## AgLaO12P4 (P2_1/c)
r²SCAN results
bulk modulus K: 50 GPa

## Cs$_2$LiLuSb$_2$ (Ibam)
r2SCAN+rVV10 results
bulk modulus K: 20 GPa

## Sr$_2$La$_3$B$_{24}$H$_4$ (I4/mmm)
r²SCAN results
bulk modulus K: 120 GPa

## CsSnBi (P6$_3$mc)
r2SCAN+rVV10 results
bulk modulus K: 22 GPa